Calculated properties

compound  space group  functional  remark  static dielectric constant κ
SnMnAg2S4  I-4, No. 82  r2SCAN, with HSE06's ε∞  -  8.5
PbCaRb2O4  P2/m, No. 10  PBEsol  doubtful  14.2